Simulation summary

Li5TaO5 (lithium tantalum oxide) (C2/m), evaluated at temperature T = 300 K | r2SCAN meta-GGA | median free path (heat carriers): 17 nm | median speed (heat carriers): 3.5 km/s | median lifetime (heat carriers): 4.4 ps